Au2Mn (space group I4/mmm)
functional: MACE-MPA-0 (machine-learned potential)
cell volume V: 103.5 Å³
number of formula units Z: 2
volume per atom: 17.26 Å³

LuBiTi₂O₆ (space group P4/mmm)
functional: r²SCAN
cell volume V (Z = 1): 118.9 Å³
volume per atom: 11.89 Å³